Computed values

r²SCAN gives the Zr-Ta compound ZrTa2 in Fd-3m a unscreened plasma energy of free electrons of 4.25 eV, a lowest plasmon of 18.99 eV, a sunlight absorbed by an opaque piece of 38 %, a daylight through a 10 nm film of 15 % and a mean interband ε2 from 800 to 2500 nm of 34.